formula & space group & case & functional & remark & result \\
\hline
V$_{2}$Rh$_{2}$GaAl & P-6m2 & - & DFT-r2SCAN & - & volume 13.6 Å³/atom \\
C$_{20}$H$_{24}$N$_{2}$ & P-1 & - & DFT-HSE06 & - & calculated band gap 3.57 eV \\
Cu$_{2}$HgGeSeS$_{3}$ & Cm & free holes & r2SCAN + SOC & The undoped crystal's own electrons and holes change the coefficient by 10 μV/K or more up to 10¹⁸ per cm³ at 300 K, up to 10¹⁹ at 600 K and up to 10²⁰ at 900 K, and the second set's often at heavier doping and lower temperature too. Those values, of which some even have their sign reversed, hang on the gap, and on giving electrons and holes the same relaxation time. r2SCAN usually makes a gap too narrow. HSE06 gives these bands a gap of 0.95 eV & Seebeck coefficient at 900 K (doping 1e+18 per cm³) -88 μV/K; Seebeck coefficient at 900 K (doping 1e+19 per cm³) -6 μV/K; Seebeck coefficient at 900 K (doping 1e+20 per cm³) 308 μV/K; Seebeck coefficient at 900 K (doping 1e+21 per cm³) 174 μV/K \\
Mg$_{2}$Ti$_{3}$AlB$_{12}$ & P6/mmm & - & DFT-r2SCAN & - & density 3.65 g/cm³; energy above competing phases 4 meV/atom; cohesive energy 5.94 eV/atom; states at Fermi level 0.13 per eV per atom \\
W2Ta3 & C2/m & on the lattice of Nb2Ta3 & DFT-r2SCAN & - & lowest optical phonon at the zone centre (negative if imaginary) 97.14 cm⁻¹ \\
BaCu$_{4}$O$_{4}$ & P4/nbm & - & r2SCAN+U & - & electrons per atom (filled shells, Ba 5p) 5.9; band centre from the Fermi level (filled shells, Ba 5p) -10.47 eV; electrons per atom (filled shells, Cu 3d) 9.5; band centre from the Fermi level (filled shells, Cu 3d) -3.34 eV; electrons per atom (filled shells, O 2p) 5.2; band centre from the Fermi level (filled shells, O 2p) -2.75 eV \\
AuCu$_{8}$ & I4/mmm & - & DFT-PBEsol & without LO-TO splitting & highest zone-center phonon 239 cm-1 \\
TaNi$_{2}$Te$_{2}$S & P2$_{1}$/m & - & r2SCAN+rVV10 & - & quadrupole coupling size (S) 13.7 MHz; highest NQR line (S) 7.03 MHz \\
Mo$_{6}$Ta$_{9}$CsN$_{18}$ & P$\bar{6}$2m & - & r2SCAN+rVV10 & - & mean surface energy of the equilibrium shape 1.04 J/m²; share of the equilibrium shape on its main form of face 69 %; flatness of the equilibrium shape 4.5; elongation of the equilibrium shape 1; sphericity of the equilibrium shape 0.65; formation energy of a 5 nm particle -0.829 eV per atom \\
FeBeSi & Fdd2 & - & DFT-r2SCAN & - & magnetic moment 0.00 μB/atom \\
Y$_{2}$InSn & Amm2 & - & DFT-r2SCAN & - & mean Bader charge (Y) 1.55 e; mean Bader charge (In) -1.42 e; mean Bader charge (Sn) -1.68 e \\
ZrCo$_{4}$Au & F-43m & Va$_{\mathrm{Au}}$ (q = 0), 24-atom cell, from the pure elements & DFT-HSE06 & doubtful: it includes the strain energy of another functional's geometry & formation energy 2.66 eV \\
Na$_{2}$CuNiF$_{6}$ & P2$_{1}$/c & - & r2SCAN+U & - & electron effective mass 11.00 m_e \\
SrAlNbO$_{5}$ & C2/c & (110) facet, top layer Al, then O, from the bulk band edges & DFT-HSE06 & - & surface ionization energy 9.49 eV \\
C15 HfCr$_{2}$ & - & - & DFT-PBEsol & - & bulk modulus 206 GPa \\
TiIrCoAl & F-43m & at 16 GPa & DFT-r2SCAN & - & lattice constant a 5.860 Å; density 10.76 g/cm³; mean distance to the nearest neighbour 2.538 Å; shortest distance from Ti to its first shell of neighbours 2.538 Å; longest distance from Ti to its first shell of neighbours 2.538 Å; change in volume -6.434 % \\
Gd$_{6}$CoTe$_{2}$ & P-62m & - & r2SCAN+rVV10 & - & calculated band gap 0.00 eV \\
HfRhBi & F-43m & - & DFT-r2SCAN & - & electronic permittivity 18.5; ionic permittivity 6.36; refractive index 4.30; birefringence 0.000; reflectance below the gap 0.387; electronic polarisability 13.2 Å³ per formula unit \\
Be$_{3}$Sb$_{2}$P$_{4}$ & P2$_{1}$/m & - & r2SCAN+rVV10 & - & calculated least direct gap 0.25 eV \\
Y$_{2}$Ru$_{3}$RhSi$_{4}$ & P-4m2 & - & DFT-r2SCAN & - & elastic constant (C11) 289 GPa; elastic constant (C12) 123 GPa; elastic constant (C13) 97.1 GPa; elastic constant (C33) 248 GPa; elastic constant (C44) 85.6 GPa; elastic constant (C66) 131 GPa \\
TlSr2MnO5 & P4/mmm & - & r2SCAN+U & - & electron mass (in the ab plane) 0.97 m_e; electron mass (along c) 0.33 m_e \\
Rb$_{2}$Cd$_{2}$Si$_{2}$O$_{7}$ & P-31m & - & DFT-r2SCAN & - & electron mass (in the ab plane) 0.40 m_e; electron mass (along c) 0.43 m_e \\
YNi4Zn & F-43m & - & DFT-r2SCAN & - & interband ε2 (3 eV) 9.6; interband ε2 (5 eV) 8.1 \\
HgZrF$_{6}$ & Fm-3m & - & r2SCAN + SOC & - & valence spin splitting 0.00 meV; valence spin splitting coefficient α 0.00 eV Å; conduction spin splitting 0.00 meV; conduction spin splitting coefficient α 0.00 eV Å \\
Pd5Si & Cmcm & - & DFT-r2SCAN & - & resistivity times mean free path along worst axis 15.6 ×10⁻¹⁶ Ω m² \\
Ra$_{2}$HgSn & Pmma & - & DFT-r2SCAN & - & volume 42.8 Å³/atom \\
Li3AgSc4Se8 & P-3m1 & on the lattice of Li3AgLu4Se8 & PET-OMAD-S (machine-learned potential) & - & shear modulus (Hill average) 23.54 GPa; Young's modulus (Hill average) 58.48 GPa; elastic constant C11 84.29 GPa; elastic constant C12 23.61 GPa; elastic constant C13 12.83 GPa; elastic constant C33 75.01 GPa \\
ferroelectric orthorhombic hafnium(IV) oxide & - & Mg$_{\mathrm{Hf}}$–La$_{\mathrm{Hf}}$ complex & DFT-HSE06 & the host may rearrange around Mg_Hf(+1) & binding energy (positive if they attract) (La_Hf(-1) + Mg_Hf(+1) → La_Hf–Mg_Hf(0)) 1.22 eV \\
ordered Ge$_{0.875}$Si$_{0.125}$ & Cm & +2.25% uniaxial strain along [100] & PET-OMAD-S (machine-learned potential) & - & volume 22.7 Å³/atom \\
Mn3HgS2Se2 & R3m & - & DFT-r2SCAN & not the ground state & lowest optical phonon at the zone centre (negative if imaginary) 24.21 cm⁻¹ \\
Al$_{4}$C$_{2}$SeS & I-4 & Se$_{\mathrm{S}}$, in the growth that favours it most & r2SCAN with HSE06 band edges & - & formation energy with Fermi level in mid gap -0.05 eV \\
zinc-blende aluminum monophosphide & F-43m & Ni$_{\mathrm{Al}}$ & r2SCAN, against HSE06's band edges & - & defect's donor level, below the conduction-band bottom 2.16 eV; defect's acceptor level, above the valence-band top 1.17 eV; defect's deepest level, from the nearer band edge 1.12 eV; peak of the defect's emission 0.97 eV; defect's classical barrier to capture 1.21 eV \\